Task: estimate the GGA-PBEsol result for Ru4NiPdAl4 intermetallic [Amm2] (under uniaxial strain of -0.5% in the [001] direction) (remark: without LO-TO splitting).
Answer: top zone-centre optical mode 371 1/cm

Task: estimate the HSE06 + spin-orbit coupling result for the interface of Si0.90625Sn0.09375 with Si0.625Ge0.375 on a (001) Si0.96875Ge0.03125 substrate.
Answer: conduction band step from the first layer to the second layer 0.158 eV, valence band step from the second layer to the first layer 0.006 eV, calculated energy gap of the first layer 0.709 eV and calculated energy gap of the second layer 0.872 eV

Q: What does r²SCAN+rVV10 give for C7H4OCl2 [P21]?
A: The band-gap shift per unit pressure is -188 meV/GPa, the calculated hydrostatic deformation potential of the gap (dE_g/dlnV) is 2.22 eV, the calculated logarithmic volume derivative of the minimum direct bandgap is 1.95 eV and the bulk modulus is 11.8 GPa.

Task: estimate the r²SCAN+U result for zinc iron rhodium oxide (Zn2Fe3RhO8) [R-3m] (at T = 300 K).
Answer: median mean free path of heat carriers 180 nm, median group velocity of heat-carrying phonons 3.3 km/s and median relaxation time of heat-carrying phonons 40 ps

Task: estimate the r²SCAN+U result for Rb2NaMn3F12 [P-1].
Answer: shear modulus of elasticity 19.7 GPa, E-modulus 49.7 GPa, Poisson ratio 0.26, crystallographic density D_x 3.61 g/cc, bulk modulus 33.6 GPa and universal elastic anisotropy (A_U) 0.58

Task: estimate the GGA-PBEsol result for ScCd3AlO6 [R3m] (at 4 GPa).
Answer: lowest optical phonon frequency at Γ (imaginary shown as negative) 14.06 1/cm

Task: estimate the r²SCAN+U+rVV10 result for nickel tin oxide (Ni3SnO5) [C2].
Answer: crystallographic density D_x 6.58 g/cc and energy relative to competing phases 88 meV atom⁻¹

Task: estimate the r²SCAN result for Ca2MgZn6 intermetallic [P-3m1].
Answer: shear modulus of elasticity 16.9 GPa, E-modulus 45.7 GPa, Poisson ratio 0.35, crystallographic density D_x 4.69 g/cc, bulk modulus 52.2 GPa and universal elastic anisotropy (A_U) 3.8

Q: What does r²SCAN shifted to the HSE06 gap give for sodium ruthenium oxide (Na3RuO5) [P3_121]?
A: The calculated E_onset − E_g is 0.01 eV, the direct absorption edge (α = 10 μm⁻¹) is 2.10 eV, the direct contribution to the absorption coefficient at 589 nm is 13 per μm and the ideal solar cell efficiency for a 0.5 μm thick absorber with direct absorption only is 19.8 %.

Q: What does r²SCAN give for La6Ru3Bi [P21/m]?
A: The La–Ru nearest-neighbor distance is 2.58 angstrom and the La–Bi nearest-neighbor distance is 3.35 angstrom.

Task: estimate the r²SCAN result for magnesium iridium germanide (Mg8IrGe2) [C2/m].
Answer: Fermi-level DOS projected onto Ir 5d orbitals (per eV per Ir atom) 0.21, Fermi-level DOS projected onto Ge 4s orbitals (per eV per Ge atom) 0.017 and Fermi-level DOS projected onto Ge 4p orbitals (per eV per Ge atom) 0.35

Task: estimate the r²SCAN result for La2MgMn2P2N2 [I4/mmm].
Answer: E_f -1.16 eV atom⁻¹